First-principles data

CsRbH₂Se₂ (Pm) | r²SCAN+SOC | unit-cell volume 192.3 Å³ | number of formula units Z 1 | volume per atom 32.06 Å³
NbS₂ICl (P-1) | r²SCAN+rVV10 | unit-cell volume 251.7 Å³ | number of atoms in the cell 10 | volume per atom 25.17 Å³
HfZrS₄ (C2/m) | r²SCAN+D3(BJ) | unit-cell volume 270.5 Å³ | number of atoms in the cell 12 | volume per atom 22.54 Å³
FeNi₃Al₄ (P4/mmm) | rev-vdW-DF2 | unit-cell volume (8 atoms) 94.68 Å³
Ni₄Pd₅ (Immm) | r2SCAN | unit-cell volume 238.9 Å³ | number of formula units Z 2
WTa₅Ag₂ (P-4m2) | EAM (force field) | unit-cell volume 146.0 Å³ | number of atoms in the cell 8
Nb₃Co₄Ag (P3m1) | PET-OMat-S (machine-learned potential) | unit-cell volume 118.2 Å³ | number of formula units Z 1 | volume per atom 14.77 Å³
Ni₄Nb₂O₉ (P-3c1) | r²SCAN+U | unit-cell volume 317.4 Å³ | number of atoms in the cell 30 | volume per atom 10.58 Å³
BTO (BaTiO₃) (P6₃/mmc) | PET-OMat-S (machine-learned potential) | unit-cell volume 151.9 Å³ | number of atoms in the cell 10
ZrFe₄B₂ (P4₂/mnm) | r2SCAN | unit-cell volume (14 atoms) 154.3 Å³
BeHgGeS4 (I-4) | SevenNet-0 (machine-learned potential) | unit-cell volume (Z = 2) 302.7 Å³
InV2O6 (C2) | r²SCAN+U | unit-cell volume 194.2 Å³ | number of atoms in the cell 18
MgPd₂Ag (I4/mmm) | PBEsol | unit-cell volume (16 atoms) 247.4 Å³ | volume per atom 15.46 Å³
barium monoaluminate (BaAl₂O₄) (Ama2) | HSE06 | unit-cell volume (28 atoms) 416.1 Å³
Sr₂MnO₃ (C2/m) | r2SCAN | unit-cell volume (Z = 2) 176.4 Å³
Al7P2As3Sb2 (Cm) | PBEsol | unit-cell volume (Z = 2) 667.0 Å³ | volume per atom 23.82 Å³
monoclinic nitrogen tetroxide (P2₁/c) | rev-vdW-DF2 | unit-cell volume (12 atoms) 160.1 Å³
hcp rhenium (P6₃/mmc) | LDA | unit-cell volume (2 atoms) 28.69 Å³
K₃BP₂ (C2/c) | r2SCAN | unit-cell volume (24 atoms) 695.3 Å³
B2 YCu | r2SCAN | unit-cell volume 41.54 Å³ | number of formula units Z 1
rock-salt gadolinium mononitride | RPBE | unit-cell volume 126.8 Å³ | number of atoms in the cell 8
MoMn₂B₄ (Immm) | PBEsol | unit-cell volume 116.2 Å³ | number of atoms in the cell 14 | volume per atom 8.301 Å³
Y₅Si₂B₈ (P4/mbm) | r2SCAN | unit-cell volume 425.4 Å³ | number of atoms in the cell 30
wadeite-type potassium tetrasilicate | revPBE | unit-cell volume 385.8 Å³ | number of atoms in the cell 30